Calculated properties

(100) SiN2 surface in Pa-3 | r²SCAN | surface formation energy: 2.50 J/m^2
ZrSiO4 in I41/amd | r²SCAN with HSE06 band edges (remark: only lower bounds) | p-type pinning level above the valence band edge: 0.93 eV | n-type pinning energy below the conduction band minimum: 0.28 eV
Ni2RhAl in P4/mmm, on the lattice of Pt2RhAl | PET-OMat-S (machine-learned potential) | min. optical phonon freq. at Γ (imag. as negative): 105.5 1/cm
MgGaAlSe4 in I-4, p-type conduction | r²SCAN with spin–orbit coupling | absolute Seebeck coefficient S(T = 900 K) at doping level N = 1e+18 cm⁻³: 796 uV/K | absolute Seebeck coefficient S(T = 900 K) at doping level N = 1e+19 cm⁻³: 598 uV/K | absolute Seebeck coefficient S(T = 900 K) at doping level N = 1e+20 cm⁻³: 400 uV/K | absolute Seebeck coefficient S(T = 900 K) at doping level N = 1e+21 cm⁻³: 209 uV/K
CsPaO3 in Pm-3m | r²SCAN | shear modulus: 73 GPa | modulus of elasticity: 187 GPa
Pm-3m LuPd(111) on P4/nmm PbClF(001) | r²SCAN+rVV10 (remark: this method failed a lab check: work of separation) | work of separation: 0.90 J/m^2
Co13Ga3 in Amm2 | PBEsol+DMFT at 600 K with a fixed double counting | magnetic-ion contribution to the states at the poorer edge of the DMFT gap (0 if there is no gap or a wide band sets it): 0.00 %
ScTi3Cu2 in P4mm | r²SCAN | largest magnetic moment from the spin density integrated over an atomic sphere: 0.53 μB
amorphous Sb34Ge6Se60 | r²SCAN+rVV10 (remark: a learned potential made the glass) | material density: 4.99 g/cc
NiS2 in P63mc, -2.4% uniaxial strain along [11-20] | r²SCAN+D3(BJ) | mean lateral strain ε_lat: 0.814 %
SrAgAuIn in R3m | r²SCAN | density of states at the Fermi energy including spin-orbit interaction: 0.44 per eV per atom
Li2In2GeSe6 in Cc | PBE+D3 | ΔHf: -0.68 eV atom⁻¹